1. tin antimonide (Sn2Sb) (P-3m1, no. 164): DFT (r2SCAN) line resistivity at 8 nm linewidth and 300 K (square cross-section, r2SCAN) 26.3 micro-ohm cm